Computed values

Within r2SCAN+rVV10, orthorhombic Tl$_{2}$GeO$_{3}$ (#36) is found to have a S$_{vib}$(50 K) of 40.2 J/(mol K), a S$_{vib}$(100 K) of 85.8 J/(mol K), a S$_{vib}$(200 K) of 151.8 J/(mol K), a S$_{vib}$(298 K) of 198.0 J/(mol K), a S$_{vib}$(600 K) of 291.6 J/(mol K) and a S$_{vib}$(1000 K) of 365.4 J/(mol K).